formula, symmetry, theory, net magnetization [μB/atom]
SrNi2Ge, P63/mmc, r2SCAN, 0.00
LaRhAl4Si2, P4/mmm, r2SCAN, 0.00
Ti4CuInC2, P-6m2, PBEsol, 0.00
CoSbF8, P-1, r2SCAN+U, 0.00
MgSiF6, R-3, r2SCAN0, 0.00
TcRh3, P-3m1, r2SCAN, 0.00
Pb3Cl2F4, I4/mmm, LDA, 0.00
CuNiO2, P21/m, r2SCAN, 0.00
TiTeSe, P-3m1, r2SCAN, 0.00
ZrVB4, P6/mmm, r2SCAN, 0.00
K2FeIO6, Fm-3m, PBE, 0.00
Zr2RuPt, Fm-3m, r2SCAN, 0.00
Fe2Co4SiAs, P4/mmm, r2SCAN, 1.60
Sr2AsI, R-3m, HSE06, 0.00
La4Mn, P-3m1, r2SCAN, 0.62
Ca2Mg5Si4, Immm, r2SCAN, 0.00